Computed values

Formula & Symmetry & Case & Theory & Remark & Result \\
\hline
P4/nmm LiOH(001) on I4/mcm Ba3SiO5(001) & - & - & r²SCAN+rVV10 with HSE06 band edges & - & valence band step from Ba$_3$SiO$_5$ to LiOH -2.47 eV; conduction band step from Ba$_3$SiO$_5$ to LiOH -1.22 eV \\
NbSe$_2$–MoSi$_2$N$_4$ monolayer interface & - & - & r²SCAN+rVV10 & - & unrelaxed work of adhesion 0.305 J/m2; interfacial spacing 3.359 Å; work function Φ of the contact 5.788 eV; vacuum-level shift ΔE$_{vac}$ upon sheet adsorption -0.378 eV \\
anti-Ruddlesden-Popper Sr$_4$Sb$_2$O & - & - & HSE06 + spin-orbit coupling & - & undoped Seebeck coefficient at 900 K in the density-of-states scattering model -612 μV/K \\
Sr$_2$UAmO$_6$ & P2$_1$/c, monoclinic & - & r²SCAN+U & - & effective mass of holes at 5° to the a-axis 8.0 m₀; effective hole mass along a direction tilted 5° from the normal to the a–b plane 14 m₀; effective mass of holes in the b direction 21 m₀ \\
Rb$_2$O (100) (Fm$\bar{3}$m)/Ca$_3$BiN (110) (Pm$\bar{3}$m) stack, coincidence cell 3 & - & - & r²SCAN+rVV10 & - & ideal work of separation 1.07 J/m2; minimum distance across the interface d$_{min}$ 2.16 Å; interface dipole barrier -1.68 eV \\
Pm-3m LaMg(111) on Pnma SrZnO2(001) & - & - & r²SCAN+rVV10 & this method failed a lab check: work of separation & ideal work of separation 2.00 J/m2 \\
SrAgCl$_4$ & Pmmn, orthorhombic & - & r²SCAN+rVV10 & - & formation energy from the elements -1.71 eV atom⁻¹ \\
Ga$_2$TaSbO$_8$ & Cmmm, orthorhombic & - & r2SCAN meta-GGA & - & avg. on-site spring constant k of Ga 245 N/m; avg. on-site spring constant k of Ta 467 N/m; avg. on-site spring constant k of Sb 571 N/m; avg. on-site spring constant k of O 245 N/m \\
La$_4$BiPSe$_2$ & P2/m, monoclinic & - & r²SCAN+rVV10 & - & R(450 nm) 30 %; R(550 nm) 29 %; R(633 nm) 24 %; R(650 nm) 23 % \\
CuRhSe2 & P21/m & - & r2SCAN meta-GGA & - & CBM effective mass 0.31 m₀ \\
Ra$_4$ZrTi$_2$SnO$_{12}$ & R$\bar{3}$m, rhombohedral & start: r²SCAN, carriers: holes & G0W0 from r²SCAN, with spin-orbit coupling where it matters, at 300 K & - & G0W0 hole density-of-states effective mass 1.62 m₀ \\
La$_3$Zn$_2$Ga$_4$ & C2/m, monoclinic & - & vdW-DF3-opt1 & - & calculated band-gap energy 0.00 eV \\
La$_6$BO$_6$N$_3$ & Cmcm, orthorhombic & conduction-band electrons & HSE06 + spin-orbit coupling & - & thermoelectric power (TEP) at 600 K with doping of 1e+18 per cubic centimetre -543 μV/K; thermoelectric power (TEP) at 600 K with doping of 1e+19 per cubic centimetre -346 μV/K; thermoelectric power (TEP) at 600 K with doping of 1e+20 per cubic centimetre -154 μV/K \\
Ge$_3$(PO$_4$)F$_3$ & P1, triclinic & - & r2SCAN meta-GGA & - & Froehlich coupling parameter of the electron polaron 5.37; stabilisation energy of the electron polaron 281 meV; Frohlich coupling strength for holes 6.20; averaged LO-phonon energy E$_{LO}$ 48 meV \\
C6H6AgN3O4 & P21/c, monoclinic & - & r²SCAN + spin-orbit coupling & - & valence-band spin-splitting energy 0.00 meV; spin-splitting coefficient α$_{VB}$ 0.00 eV Å; conduction-band spin splitting 0.00 meV; spin-splitting parameter α of the conduction band 0.00 eV Å \\
HfZr3Ni2 & Fmm2 & - & r2SCAN meta-GGA & - & smallest nickel–nickel separation d$_{min}$ 2.61 Å; nearest-neighbour Hf–Ni distance 2.70 Å; nearest-neighbour Zr–Ni distance 2.71 Å \\